Computed values

Calculations on CuHf in contact with HfO2 with DFT (r2SCAN) (remark: a learned potential made the glass; this method failed a lab check: effective work function on HfO₂) yield an effective work function (EWF) of 3.529 eV.
With r²SCAN+rVV10, we obtain for the cubic CaS (100)/cubic PbTiO3 (100) interface an ideal work of separation of 1.71 J m-2, a shortest interatomic distance across the interface of 2.44 Å and an interface dipole potential of 0.314 eV.